Simulation summary

With r2SCAN+rVV10, we obtain for K3Cu3Nb2Se8 (space group C2/c) a shortest Nb–Se bond length of 2.39 Å, a shortest Cu–Se bond length of 2.42 Å and a shortest K–Se bond length of 3.29 Å.